{"compound": "V6WAl", "space_group": "Amm2, no. 38", "method": "r2SCAN meta-GGA", "cell volume (16 atoms) [Å³]": 220.2}
{"compound": "Ti3WCo2", "space_group": "P4/mmm, no. 123", "method": "DFT (PBEsol)", "unit-cell volume [Å³]": 81.94, "number of formula units Z": 1, "volume per atom [Å³]": 13.66}
{"compound": "Ruddlesden-Popper SrLa2Al2O7", "space_group": "I4/mmm, no. 139", "method": "r2SCAN meta-GGA", "cell volume (24 atoms) [Å³]": 289.7, "volume per atom [Å³]": 12.07}
{"compound": "Mg2Cd3O5", "space_group": "Imm2, no. 44", "method": "HSE06 hybrid DFT", "volume of the conventional unit cell [Å³]": 286.2, "number of formula units Z": 2}
{"compound": "Au4SnIn", "space_group": "Cmmm, no. 65", "method": "r2SCAN meta-GGA", "conventional cell volume (Z = 2) [Å³]": 237.4}
{"compound": "CdHg2Zn2Te5", "space_group": "I-4m2, no. 119", "method": "DFT (PBEsol)", "unit-cell volume (20 atoms) [Å³]": 633.5}
{"compound": "Ta5Cr4", "space_group": "I4/mmm, no. 139", "method": "r2SCAN meta-GGA", "unit cell volume (Z = 2) [Å³]": 271.8}
{"compound": "Mg4CdIn4Ga2O8(PO4)4", "space_group": "C2/m", "method": "r2SCAN+rVV10", "unit cell volume (78 atoms) [Å³]": 862.7}
{"compound": "α-Sn", "space_group": "Fd-3m", "method": "DFT (PBEsol)", "unit cell volume (8 atoms) [Å³]": 279.4, "volume per atom [Å³]": 34.92}
{"compound": "fcc cobalt", "method": "DFT (PBEsol)", "cell volume V (4 atoms) [Å³]": 41.50}
{"compound": "SnGeSi2C4", "space_group": "Pm, no. 6", "method": "DFT (PBEsol)", "volume of the conventional unit cell [Å³]": 96.88, "number of atoms in the cell": 8}
{"compound": "Cs2Ba(TeO3)2", "space_group": "R-3m, no. 166", "method": "r2SCAN meta-GGA", "cell volume (hexagonal axes) [Å³]": 778.5, "number of atoms in the cell": 33}
{"compound": "La2AgSi", "space_group": "Fm-3m", "method": "optB88-vdW", "unit cell volume [Å³]": 424.9, "number of formula units Z": 4}
{"compound": "Ca2Ag", "space_group": "P-62m, no. 189", "method": "PET-OMAD-S (machine-learned potential)", "unit cell volume [Å³]": 263.1, "number of atoms in the cell": 9}
{"compound": "LuNiGe3", "space_group": "Cmmm, no. 65", "method": "r2SCAN meta-GGA", "conventional cell volume (Z = 4) [Å³]": 347.4, "volume per atom [Å³]": 17.37}
{"compound": "PbHfS3", "space_group": "R-3, no. 148", "method": "DFT (PBEsol)", "unit-cell volume (hexagonal axes) [Å³]": 732.8, "number of formula units Z": 6, "volume per atom [Å³]": 24.43}